Mg2HgCdS4 [I-42m] was studied in DFT-HSE06 (remark: with a line 94% as strong at 240 cm⁻¹), where its frequency of the strongest infrared line in HSE06 equals 339 cm⁻¹.